Crystal & Symmetry & Method & Result \\
\hline
In2GeS & Pmn21 & DFT (r2SCAN) & unit cell volume 223.7 Å³; number of formula units Z 2 \\
GaB3P4 & Cm, no. 8 & DFT (r2SCAN) & unit cell volume (Z = 2) 218.4 Å³ \\
CsCl-type LiAg & Pm-3m & PET-MAD-S 1.6 (machine-learned potential) & unit cell volume (Z = 1) 31.21 Å³; volume per atom 15.61 Å³ \\
Sr2Ca & I4/mmm, no. 139 & DFT (r2SCAN) & unit cell volume (6 atoms) 312.1 Å³ \\
ordered Mg0.2Zn0.8O & Imm2, no. 44 & MACE-MPA-0 (machine-learned potential) & unit cell volume (20 atoms) 247.4 Å³ \\
Sn2Hg2SeTe3 & Cmmm, no. 65 & PET-OMAD-S (machine-learned potential) & unit cell volume (16 atoms) 442.8 Å³ \\
AgPbBr3 & Pm, no. 6 & DFT (r2SCAN) & unit cell volume 184.7 Å³; number of atoms in the cell 5; volume per atom 36.95 Å³ \\
ThTiO4 & I41/a, no. 88 & DFT (r2SCAN) & unit cell volume (24 atoms) 314.4 Å³ \\
CdZn2Te3 & Cmc21, no. 36 & hybrid DFT (HSE06) & unit cell volume 743.5 Å³; number of atoms in the cell 24 \\
Ge3Si & R3m & DFT-PBE & unit cell volume (hexagonal axes) 275.9 Å³; number of atoms in the cell 12; volume per atom 23.00 Å³ \\
chalcopyrite LiGaTe2 & I-42d & r²SCAN+rVV10 & unit cell volume (Z = 4) 471.7 Å³ \\
Ta3Sn & Pm-3n, no. 223 & MACE-MPA-0 (machine-learned potential) & unit cell volume (Z = 2) 148.7 Å³; volume per atom 18.59 Å³ \\
FeNi2S4 & C2/m, no. 12 & SevenNet-l3i5 (machine-learned potential) & unit cell volume (Z = 2) 194.9 Å³ \\
GeO2 & C2221, no. 20 & PET-MAD-S 1.6 (machine-learned potential) & unit cell volume 387.3 Å³; number of formula units Z 8 \\
CuBS2 & I-42d, no. 122 & DFT (r2SCAN) & unit cell volume (Z = 4) 224.8 Å³; volume per atom 14.05 Å³ \\
CuAl2Cl7 & P-421m, no. 113 & r²SCAN+rVV10 & unit cell volume (Z = 2) 555.0 Å³ \\